Computed values

With HSE, we obtain for CoSbF5 (space group C2/c) an ε∞ of 2.70, a n of 1.64, a birefringence δ of 0.115, a below-gap reflectance of 0.059 and an electronic polarizability αe of 8.11 Å³ per formula unit.
Calculations on the cesium tungsten selenide Cs2WSe4 (space group #62) with r2SCAN and r2SCAN+rVV10 yield an ε∞ of 4.40, a vibrational part of the static dielectric constant of 2.39, a n of 2.10, a birefringence δ of 0.057, a below-gap reflectance of 0.125 and an electronic polarizability αe of 32.0 Å³ per formula unit.
With HSE, we obtain for the rubidium zirconium fluoride Rb2ZrF6 (space group #164) an ε∞ of 2.10, a n of 1.45, a birefringence δ of 0.017, a below-gap reflectance of 0.034 and an electronic polarizability αe of 9.93 Å³ per formula unit.
Calculations on Ba3NiNb2O9 (space group P-3m1) with r2SCAN+U and HSE06 yield an ε∞ of 4.58, a vibrational part of the static dielectric constant of 29.6, a n of 2.14, a birefringence δ of 0.022, a below-gap reflectance of 0.132 and an electronic polarizability αe of 26.5 Å³ per formula unit.